orthorhombic Cs2RhSe2 in No. 71 by r2SCAN+rVV10 -> ΔE_hull 41 meV/atom, cohesion energy 3.49 eV/atom, N(E_F) 0.19 per eV per atom, γ_band 2.20 mJ/(mol K²), calculated density 5.55 g cm⁻³
monoclinic La3SbTe2 in No. 15 by r2SCAN+rVV10 -> ΔE_hull 0.0 meV/atom, cohesion energy 5.18 eV/atom, N(E_F) 0.52 per eV per atom, γ_band 7.26 mJ/(mol K²), calculated density 6.44 g cm⁻³, ΔE_f with SOC -1.764 eV/atom
rhombohedral Ti2Au3Zn3 in No. 160 by r²SCAN -> ΔE_hull 30 meV/atom, cohesion energy 3.34 eV/atom, N(E_F) 0.30 per eV per atom, γ_band 5.60 mJ/(mol K²), calculated density 11.59 g cm⁻³, ΔE_f with SOC -0.356 eV/atom
cubic ScNiRuZn in No. 216 by r²SCAN -> ΔE_hull 98 meV/atom, cohesion energy 4.43 eV/atom, N(E_F) 0.64 per eV per atom, γ_band 6.04 mJ/(mol K²), calculated density 7.95 g cm⁻³
cubic Y4Ga12Al in No. 229 by r²SCAN -> ΔE_hull 39 meV/atom, cohesion energy 3.70 eV/atom, N(E_F) 0.41 per eV per atom, γ_band 16.5 mJ/(mol K²), calculated density 6.24 g cm⁻³
ZrAl3-type Pd3Tl in I4/mmm by r²SCAN -> ΔE_hull 0.0 meV/atom, cohesion energy 3.84 eV/atom, N(E_F) 0.20 per eV per atom, γ_band 1.88 mJ/(mol K²), calculated density 13.15 g cm⁻³, ΔE_f with SOC -0.252 eV/atom
cubic MgNiIrSn in No. 216 by r²SCAN -> ΔE_hull 63 meV/atom, cohesion energy 4.47 eV/atom, N(E_F) 0.58 per eV per atom, γ_band 5.48 mJ/(mol K²), calculated density 10.76 g cm⁻³, ΔE_f with SOC -0.266 eV/atom
orthorhombic Ca2Ag5Zn4 in No. 71 by r²SCAN -> ΔE_hull 76 meV/atom, cohesion energy 2.37 eV/atom, N(E_F) 0.32 per eV per atom, γ_band 8.4 mJ/(mol K²), calculated density 6.70 g cm⁻³
rhombohedral Mg4Pt3Ag in No. 166 by r²SCAN -> ΔE_hull 18 meV/atom, cohesion energy 4.07 eV/atom, N(E_F) 0.31 per eV per atom, γ_band 5.84 mJ/(mol K²), calculated density 10.24 g cm⁻³, ΔE_f with SOC -0.694 eV/atom
Y8GeAs4S3 in R-3m by r²SCAN -> ΔE_hull 9 meV/atom, cohesion energy 5.51 eV/atom, N(E_F) 0.21 per eV per atom, γ_band 8.0 mJ/(mol K²), calculated density 5.20 g cm⁻³
hexagonal MnFeGa in No. 194 by r²SCAN -> ΔE_hull 72 meV/atom, cohesion energy 3.68 eV/atom, N(E_F) 0.22 per eV per atom, γ_band 1.53 mJ/(mol K²), calculated density 7.50 g cm⁻³
tetragonal FePd7 in No. 139 by r²SCAN -> ΔE_hull 5 meV/atom, cohesion energy 4.28 eV/atom, N(E_F) 0.73 per eV per atom, γ_band 13.84 mJ/(mol K²), calculated density 11.34 g cm⁻³
orthorhombic YScPtCu in No. 38 by r²SCAN -> ΔE_hull 55 meV/atom, cohesion energy 5.21 eV/atom, N(E_F) 0.64 per eV per atom, γ_band 6.08 mJ/(mol K²), calculated density 8.13 g cm⁻³, ΔE_f with SOC -0.775 eV/atom
Ti4CP2N in P-3m1 by r²SCAN -> ΔE_hull 60 meV/atom, cohesion energy 6.09 eV/atom, N(E_F) 0.43 per eV per atom, γ_band 8.16 mJ/(mol K²), calculated density 4.69 g cm⁻³
hexagonal Sc10RuZn3 in No. 194 by r²SCAN -> ΔE_hull 3 meV/atom, cohesion energy 3.94 eV/atom, N(E_F) 0.71 per eV per atom, γ_band 23.2 mJ/(mol K²), calculated density 4.20 g cm⁻³
orthorhombic Ag5Se in No. 65 by r²SCAN -> ΔE_hull 46 meV/atom, cohesion energy 2.83 eV/atom, N(E_F) 0.20 per eV per atom, γ_band 2.82 mJ/(mol K²), calculated density 9.46 g cm⁻³
tetragonal BaLa2O2 in No. 139 by r2SCAN+rVV10 -> ΔE_hull 66 meV/atom, cohesion energy 5.71 eV/atom, N(E_F) 0.51 per eV per atom, γ_band 6.00 mJ/(mol K²), calculated density 4.45 g cm⁻³
monoclinic In5Ga4Sn2 in No. 12 by r²SCAN -> ΔE_hull 93 meV/atom, cohesion energy 2.62 eV/atom, N(E_F) 0.40 per eV per atom, γ_band 10.3 mJ/(mol K²), calculated density 6.65 g cm⁻³, ΔE_f with SOC 0.094 eV/atom
Ba3Ag2Sn9 in Immm by r²SCAN -> ΔE_hull 102 meV/atom, cohesion energy 3.31 eV/atom, N(E_F) 0.24 per eV per atom, γ_band 7.8 mJ/(mol K²), calculated density 6.65 g cm⁻³, ΔE_f with SOC -0.363 eV/atom
Tc2MnBe16 in R3m by r²SCAN -> ΔE_hull 56 meV/atom, cohesion energy 4.18 eV/atom, N(E_F) 0.23 per eV per atom, γ_band 10.3 mJ/(mol K²), calculated density 4.02 g cm⁻³
tetragonal Ti4Mn in No. 87 by r²SCAN -> ΔE_hull 13 meV/atom, cohesion energy 4.43 eV/atom, N(E_F) 1.07 per eV per atom, γ_band 12.60 mJ/(mol K²), calculated density 5.25 g cm⁻³
trigonal InAlRuO6 in No. 163 by r²SCAN -> ΔE_hull 50 meV/atom, cohesion energy 5.05 eV/atom, N(E_F) 0.32 per eV per atom, γ_band 6.84 mJ/(mol K²), calculated density 5.79 g cm⁻³
triclinic Fe13Ge2 in No. 2 by r²SCAN -> ΔE_hull 11 meV/atom, cohesion energy 4.61 eV/atom, N(E_F) 0.51 per eV per atom, γ_band 17.8 mJ/(mol K²), calculated density 8.07 g cm⁻³
tetragonal RhPd2 in No. 139 by r²SCAN -> ΔE_hull 50 meV/atom, cohesion energy 4.50 eV/atom, N(E_F) 0.75 per eV per atom, γ_band 5.34 mJ/(mol K²), calculated density 11.87 g cm⁻³
monoclinic Ru2SbTe3 in No. 6 by r²SCAN -> ΔE_hull 49 meV/atom, cohesion energy 4.00 eV/atom, N(E_F) 0.28 per eV per atom, γ_band 3.90 mJ/(mol K²), calculated density 8.53 g cm⁻³, ΔE_f with SOC -0.331 eV/atom
Ti2Ni2Al in P4/mbm by r²SCAN -> ΔE_hull 0.0 meV/atom, cohesion energy 4.98 eV/atom, N(E_F) 0.54 per eV per atom, γ_band 6.35 mJ/(mol K²), calculated density 5.79 g cm⁻³
tetragonal SrPd2Al9 in No. 141 by r²SCAN -> ΔE_hull 22 meV/atom, cohesion energy 3.96 eV/atom, N(E_F) 0.39 per eV per atom, γ_band 11.0 mJ/(mol K²), calculated density 4.33 g cm⁻³
orthorhombic Cu2CrF6 in No. 58 by r2SCAN+U -> ΔE_hull 67 meV/atom, N(E_F) 0.43 per eV per atom, γ_band 9.18 mJ/(mol K²), calculated density 4.26 g cm⁻³
FePtCu in P21/m by r²SCAN -> ΔE_hull 57 meV/atom, cohesion energy 4.92 eV/atom, N(E_F) 0.49 per eV per atom, γ_band 3.48 mJ/(mol K²), calculated density 13.2 g cm⁻³, ΔE_f with SOC -0.165 eV/atom
monoclinic Ti4V2Sn3C3 in No. 15 by r²SCAN -> ΔE_hull 28 meV/atom, cohesion energy 5.71 eV/atom, N(E_F) 0.57 per eV per atom, γ_band 16.1 mJ/(mol K²), calculated density 6.60 g cm⁻³, ΔE_f with SOC -0.648 eV/atom
monoclinic YbMgF4 in No. 15 by r²SCAN -> ΔE_hull 42 meV/atom, cohesion energy 5.10 eV/atom, N(E_F) 0.25 per eV per atom, γ_band 3.54 mJ/(mol K²), calculated density 5.96 g cm⁻³, ΔE_f with SOC -3.871 eV/atom
MgHfCu2 in Fm-3m by r²SCAN -> ΔE_hull 9 meV/atom, cohesion energy 4.11 eV/atom, N(E_F) 0.40 per eV per atom, γ_band 3.80 mJ/(mol K²), calculated density 8.76 g cm⁻³, ΔE_f with SOC -0.145 eV/atom